First-principles data

orthorhombic In$_{2}$Al$_{2}$PBi$_{3}$ in Pmm2 / DFT (PBEsol) / volume of the unit cell: 250.6 Å³ / number of atoms in the cell: 8
TaRhCoCu in F-43m / r²SCAN+rVV10 / volume of the conventional unit cell (16 atoms): 209.9 Å³ / volume per atom: 13.12 Å³